Computed values

We ran r²SCAN on uranium trioxide (I4_1/amd) and found that its me* is 11.00 m0.
When Sc2SSeTe (Pm) is calculated with PET-OMat-S+D3(BJ) (machine-learned potential), the cell volume per atom is 23.8 Å³ per atom.
We ran r²SCAN+rVV10 on Na2Pb2USe6 (C2/m) and found that its energy above the convex hull is 64 meV/atom, its cohesive energy is 3.82 eV per atom, its D_calc is 6.24 g/cm³ and its formation energy per atom including spin-orbit coupling is -1.008 eV per atom.
When CaNi2Sn2O7 (I4/mmm) is calculated with HSE06 (remark: not the ground state), the magnetic moment is 0.33 μB/atom.
When a H–H defect pair (H_i–H_i) in hafnium oxide (Pca2_1) is calculated with HSE06, the association energy for Fermi level at the host's own trapped hole's level (energy cost of separating the pair) is -0.11 eV, the association energy for Fermi energy at mid-gap (energy cost of separating the pair) is -0.11 eV, the association energy for Fermi energy at the conduction band edge (energy cost of separating the pair) is 0.31 eV and the association energy for neutral pair from neutral constituents (energy cost of separating the pair) is 3.20 eV.
We ran r²SCAN on Rb2RuO4 (Pnma) and found that its rubidium 4p occupation number per atom is 6.0, its occupied Rb 4p band center relative to the valence band maximum is -10.54 eV, its ruthenium 4d occupation number per atom is 5.5, its occupied Ru 4d band center relative to the valence band maximum is -5.74 eV, its oxygen 2p occupation number per atom is 4.8 and its occupied O 2p band center relative to the valence band maximum is -3.72 eV.
We ran r²SCAN on SrY(BO3)2 (R-3) and found that its magnetization is 0.088 T and its electron spin polarisation at εF is -100 %.
When the (010) surface of La6OsI10 (P-1) (ending in I over I and LaI) is calculated with r²SCAN+rVV10, the change in distance of the outermost I atoms from the slab midplane on relaxation is -0.01 Å.